{"compound": "Ti5C4N", "space_group": "Immm", "method": "r²SCAN", "remark": "metallic, and in good metals electrons carry most of the heat", "K/G": 1.29, "longitudinal acoustic velocity [km s⁻¹]": 10.5, "S-wave velocity V_S [km s⁻¹]": 6.47, "v_m [km s⁻¹]": 7.14, "θ_D [K]": 986, "minimum lattice thermal conductivity [W/m-K]": 2.8}
{"compound": "HfB2/3C-SiC (100) Schottky junction", "method": "r²SCAN", "γ_int [J m⁻²]": 2.91}